Simulation summary

CaRh₂P₂ in I4/mmm by DFT-PBEsol → ρ_max/ρ_min over crystal directions 2.71, electron-phonon resistivity at 300 K along the direction of highest conductivity 31.44 micro-ohm cm, electrical resistivity of a square nanowire 8 nm wide at 300 K 48.0 micro-ohm cm